Computed values

Task: estimate the r2SCAN+rVV10 result for tetragonal Ba$_2$Ag$_3$InBi$_4$ (P-4m2).
Answer: 5p-projected electron count per Ba site in the occupied bands 6.0, occupied Ba 5p band center relative to the Fermi level -14.47 eV, 4d-projected electron count per Ag site in the occupied bands 9.9, occupied Ag 4d band center relative to the Fermi level -5.04 eV, 5s-projected electron count per In site in the occupied bands 1.4 and occupied In 5s band center relative to the Fermi level -5.43 eV

Task: estimate the r2SCAN meta-GGA result for orthorhombic CsRbCdH$_4$ (Cmcm).
Answer: 1s-projected electron count per H site in the occupied bands 1.6 and centre of gravity of the occupied H 1s states with respect to the top of the valence band -1.07 eV

Task: estimate the r2SCAN+rVV10 result for tetragonal RbCaBi (P4/nmm).
Answer: 4p-projected electron count per Rb site in the occupied bands 6.0, centre of gravity of the occupied Rb 4p states with respect to the top of the valence band -11.70 eV, 6s-projected electron count per Bi site in the occupied bands 1.8, centre of gravity of the occupied Bi 6s states with respect to the top of the valence band -9.16 eV, 6p-projected electron count per Bi site in the occupied bands 4.9 and centre of gravity of the occupied Bi 6p states with respect to the top of the valence band -0.55 eV

Q: What does r2SCAN+rVV10 give for Tl2AsF5 (Cmcm)?
A: The 6s-projected electron count per Tl site in the occupied bands is 1.9, the centre of gravity of the occupied Tl 6s states with respect to the top of the valence band is -2.38 eV, the 6p-projected electron count per Tl site in the occupied bands is 0.5, the centre of gravity of the occupied Tl 6p states with respect to the top of the valence band is -3.82 eV, the 4s-projected electron count per As site in the occupied bands is 1.6 and the centre of gravity of the occupied As 4s states with respect to the top of the valence band is -7.22 eV.

Task: estimate the r2SCAN meta-GGA result for tetragonal LaZn$_2$In$_2$ (I4/mmm).
Answer: 5d-projected electron count per La site in the occupied bands 2.4, occupied La 5d band center relative to the Fermi level -1.96 eV, 4f-projected electron count per La site in the occupied bands 0.1, occupied La 4f band center relative to the Fermi level -1.42 eV, 3d-projected electron count per Zn site in the occupied bands 9.9 and occupied Zn 3d band center relative to the Fermi level -7.54 eV

Q: What does r2SCAN meta-GGA give for orthorhombic ScZrAl$_2$ (Amm2)?
A: The 3d-projected electron count per Sc site in the occupied bands is 1.9, the occupied Sc 3d band center relative to the Fermi level is -1.29 eV, the 4d-projected electron count per Zr site in the occupied bands is 3.2, the occupied Zr 4d band center relative to the Fermi level is -1.52 eV, the 3p-projected electron count per Al site in the occupied bands is 2.4 and the occupied Al 3p band center relative to the Fermi level is -2.53 eV.

Task: estimate the r2SCAN meta-GGA result for tetragonal ZrTi$_2$Fe (P4/mmm).
Answer: 4d-projected electron count per Zr site in the occupied bands 3.3, occupied Zr 4d band center relative to the Fermi level -1.30 eV, 3d-projected electron count per Ti site in the occupied bands 2.9, occupied Ti 3d band center relative to the Fermi level -1.62 eV, 3d-projected electron count per Fe site in the occupied bands 6.9 and occupied Fe 3d band center relative to the Fermi level -1.97 eV

Task: estimate the r2SCAN meta-GGA result for orthorhombic V$_6$CrAl (Amm2).
Answer: 3d-projected electron count per V site in the occupied bands 4.0, occupied V 3d band center relative to the Fermi level -1.42 eV, 3d-projected electron count per Cr site in the occupied bands 5.2, occupied Cr 3d band center relative to the Fermi level -1.55 eV, 3p-projected electron count per Al site in the occupied bands 2.6 and occupied Al 3p band center relative to the Fermi level -2.76 eV

Q: What does r2SCAN+rVV10 give for Sb4SiTe7 (P-3m1)?
A: The 5p-projected electron count per Te site in the occupied bands is 4.2 and the centre of gravity of the occupied Te 5p states with respect to the top of the valence band is -3.12 eV.

Task: estimate the r2SCAN meta-GGA result for triclinic Rb$_4$ZrO$_4$ (P-1).
Answer: 4p-projected electron count per Rb site in the occupied bands 6.0, centre of gravity of the occupied Rb 4p states with respect to the top of the valence band -9.85 eV, 4d-projected electron count per Zr site in the occupied bands 2.1, centre of gravity of the occupied Zr 4d states with respect to the top of the valence band -1.43 eV, 2p-projected electron count per O site in the occupied bands 5.1 and centre of gravity of the occupied O 2p states with respect to the top of the valence band -0.76 eV

Q: What does r2SCAN meta-GGA give for SiO2 (C222)?
A: The 3p-projected electron count per Si site in the occupied bands is 0.9, the centre of gravity of the occupied Si 3p states with respect to the top of the valence band is -4.45 eV, the 2p-projected electron count per O site in the occupied bands is 5.2 and the centre of gravity of the occupied O 2p states with respect to the top of the valence band is -2.58 eV.

Task: estimate the r2SCAN meta-GGA result for rhombohedral Sc$_4$Pd$_2$CuAg (R-3m).
Answer: 3d-projected electron count per Sc site in the occupied bands 1.8, occupied Sc 3d band center relative to the Fermi level -2.08 eV, 4d-projected electron count per Pd site in the occupied bands 9.3, occupied Pd 4d band center relative to the Fermi level -3.64 eV, 3d-projected electron count per Cu site in the occupied bands 9.7 and occupied Cu 3d band center relative to the Fermi level -3.32 eV

Q: What does r2SCAN meta-GGA give for La3Nb2N6 (I4/mmm)?
A: The 5d-projected electron count per La site in the occupied bands is 1.4, the occupied La 5d band center relative to the Fermi level is -3.99 eV, the 4f-projected electron count per La site in the occupied bands is 0.2, the occupied La 4f band center relative to the Fermi level is -3.08 eV, the 4d-projected electron count per Nb site in the occupied bands is 2.9 and the occupied Nb 4d band center relative to the Fermi level is -4.78 eV.

Task: estimate the r2SCAN meta-GGA result for Ba2MgCu3Sn4 (P-4m2).
Answer: 5p-projected electron count per Sn site in the occupied bands 3.5 and occupied Sn 5p band center relative to the Fermi level -2.14 eV

Q: What does r2SCAN+rVV10 give for cubic Cs$_4$PbU$_3$S$_{12}$ (Im-3m)?
A: The 5p-projected electron count per Cs site in the occupied bands is 6.0, the centre of gravity of the occupied Cs 5p states with respect to the top of the valence band is -7.34 eV, the 6s-projected electron count per Pb site in the occupied bands is 1.8, the centre of gravity of the occupied Pb 6s states with respect to the top of the valence band is -6.88 eV, the 6p-projected electron count per Pb site in the occupied bands is 1.6 and the 6d-projected electron count per U site in the occupied bands is 3.0.

Q: What does r2SCAN meta-GGA give for MgSe2O7 (P-1)?
A: The 4p-projected electron count per Se site in the occupied bands is 1.4, the centre of gravity of the occupied Se 4p states with respect to the top of the valence band is -5.25 eV, the 2p-projected electron count per O site in the occupied bands is 4.9 and the centre of gravity of the occupied O 2p states with respect to the top of the valence band is -2.14 eV.